PtH₂Cl₆ (C2/c, no. 15) was studied in r²SCAN+rVV10, where its hole mass (at 26° from [101]) equals 8.2 m_e, its hole mass (at 17° from [10−1]) equals 12 m_e and its hole mass (along b) equals 19 m_e.